Calculated properties

DFT (r2SCAN) predicts that Zr2Ni3 (Fdd2) has a ratio of the DOS at EF to the average DOS on the emptier side of 0.728 and a mean DOS on the emptier side of the Fermi level of 0.90 per eV per atom.